| Formula | Symmetry | Theory | Result |
|---|---|---|---|
| InSiTe3 | P-31m | rVV10 | volume of the unit cell (Z = 2) 321.9 Å³ |
| KZr8Ge8Sb4Te4 | Cmmm | r2SCAN+rVV10 | volume of the unit cell 1185 Å³; number of formula units Z 2 |
| HfW | P4/nmm | PET-OMat-S (machine-learned potential) | volume of the unit cell (4 atoms) 75.57 Å³ |
| TaTiNb4Si4 | P4/m | r2SCAN+D3(BJ) | volume of the unit cell (10 atoms) 154.1 Å³; volume per atom 15.41 Å³ |
| In2O3 | R3m | PET-OMat-S (machine-learned potential) | volume of the unit cell (hexagonal axes) 209.5 Å³; number of atoms in the cell 15 |
| Mg5PdAg2 | Pbam | r2SCAN meta-GGA | volume of the unit cell (Z = 2) 293.6 Å³; volume per atom 18.35 Å³ |
| MgSiO3 | Ibam | DFT (PBEsol) | volume of the unit cell 563.5 Å³; number of formula units Z 8; volume per atom 14.09 Å³ |
| Hf2AlN | R3m | DFT (PBEsol) | volume of the unit cell (hexagonal axes, Z = 3) 184.7 Å³ |
| Pb2AuI7 | P-1 | r2SCAN+rVV10 | volume of the unit cell (Z = 1) 384.1 Å³ |
| Ta4InC2As | P-6m2 | r2SCAN meta-GGA | volume of the unit cell (8 atoms) 119.3 Å³ |
| CaMg2Cu4 | I4/mcm | r2SCAN meta-GGA | volume of the unit cell 481.6 Å³; number of atoms in the cell 28 |
| K2ZnO2 | Ibam | HSE06 hybrid DFT | volume of the unit cell (Z = 4) 338.8 Å³; volume per atom 16.94 Å³ |
| AlInWO6 | P312 | DFT-LDA | volume of the unit cell (Z = 1) 92.94 Å³ |
| VWC2 | P63/mmc | r2SCAN meta-GGA | volume of the unit cell 77.36 Å³; number of formula units Z 2 |
| L10 AuCu | P4/mmm | EAM (force field) | volume of the unit cell 28.85 Å³; number of formula units Z 1 |
| Ag2GaBO4 | Cmc21 | r2SCAN meta-GGA | volume of the unit cell 359.7 Å³; number of formula units Z 4 |
| TaV3O8 | Immm | r2SCAN+U | volume of the unit cell 250.3 Å³; number of atoms in the cell 24; volume per atom 10.43 Å³ |
| MoSn2 | Fddd | HSE06 hybrid DFT | volume of the unit cell 984.7 Å³; number of formula units Z 16 |
| Sr3Bi2O | Cmcm | r2SCAN meta-GGA | volume of the unit cell (Z = 4) 746.9 Å³ |
| LuCo4Au | F-43m | r2SCAN meta-GGA | volume of the unit cell 332.2 Å³; number of formula units Z 4; volume per atom 13.84 Å³ |
| Mg2BeCd3Te6 | P3m1 | r2SCAN meta-GGA | volume of the unit cell (Z = 1) 392.2 Å³ |
| Cu3GeSi2O9 | P-1 | r2SCAN+U | volume of the unit cell 482.7 Å³; number of formula units Z 2 |
| WAl5 | P6322 | LAK | volume of the unit cell 181.7 Å³; number of formula units Z 2; volume per atom 15.14 Å³ |
| cubic double perovskite Sr2AlTaO6 | - | DFT-LDA | volume of the unit cell (Z = 4) 452.2 Å³ |